r2SCAN+rVV10 predicts that the (10-1) surface of AuCrTe4 (space group P2/m) (ending in half a plane of Au over Te) has an on-site magnetic moment μ of the outermost Cr atoms of 3.10 μB. r2SCAN+rVV10 predicts that SiO2(110) (I-42d) grown on rhombohedral Sb2Te2Se(0001) has a shortest interatomic distance across the interface of 2.59 angstrom. r²SCAN gives orthorhombic Sr2Zn3In5 (space group Ibam, No. 72) a density of states at the Fermi level of 0.32 per eV per atom. r²SCAN predicts that tetragonal CmIn (space group P4/mmm, No. 123) has an Im ε_inter at ħω = 3 eV of 14 and an Im ε_inter at ħω = 5 eV of 7.7. r2SCAN+U predicts that trigonal SrTi3O4 (space group P-3m1, No. 164) has an atomic volume of 14.7 Å³/atom. HSE06 predicts that orthorhombic AgPuTiS4 (space group Imma, No. 74) has a calculated direct band gap of 0.14 eV. r2SCAN with spin–orbit coupling predicts that rhombohedral Ag6InF12 (space group R-3, No. 148) has an anisotropy energy E_ani of -0.37 meV per magnetic atom and a spin-only saturation magnetization μ₀M_s of 0.12 T. r2SCAN with spin–orbit coupling predicts that AgZn2AlSe4 (space group I-42m) has a σ_a/τ (undoped, 900 K) of 0.00031 ×10¹⁸ per Ω m s and an undoped electrical conductivity over relaxation time along the c axis at 900 K of 0.00032 ×10¹⁸ per Ω m s. PBEsol predicts that rhombohedral Pb7Se6Te (space group R3m, No. 160) has a ΔE_f of -0.29 eV/atom. r2SCAN+U predicts that CaLaCr2O6 (space group Pmn21) has a mean atoms-in-molecules (AIM) charge on Ca of 1.61 e, a mean atoms-in-molecules (AIM) charge on La of 2.15 e, a mean atoms-in-molecules (AIM) charge on Cr of 1.97 e and a mean atoms-in-molecules (AIM) charge on O of -1.28 e. r2SCAN+rVV10 predicts that amorphous Ta65Al27Zr8 oxide (remark: a learned potential made the glass) has an ion-clamped dielectric constant of 3.79 and an ε_s of 14.4. r²SCAN gives melt-quenched amorphous FeCoB (atomic ratio Fe:Co:B = 85:5:10) (remark: a learned potential made the glass) a density ρ of 7.56 g/cm^3. r²SCAN predicts that tetragonal Pd8Au (space group I4/mmm, No. 139) has a density of states at the Fermi level of 1.53 per eV per atom. r2SCAN+rVV10 predicts that glassy GeSiPSe (atomic ratio Ge:Si:P:Se = 16:11:6:67) (remark: a learned potential made the glass) has a density ρ of 3.71 g/cm^3. r2SCAN with HSE06 band edges gives N on O's site in Cu2HgO4 (space group I41/a) a (+1/0) CTL above the VBM of 0.64 eV, a (+1/0) CTL below the CBM of 0.97 eV, a (0/-1) CTL above the VBM of 1.54 eV and a (0/-1) CTL below the CBM of 0.07 eV. r2SCAN+rVV10 and r2SCAN gives CaBi2O(BO3)2 (space group Pnma) a Froehlich coupling parameter of the electron polaron of 2.53, an E_b (electron polaron) of 128 meV, a polaronic electron mass of 1.0 m_0, a hole Fröhlich parameter α_h of 2.93, a hole polaron binding energy of 150 meV and an effective mass of the hole polaron of 1.6 m_0.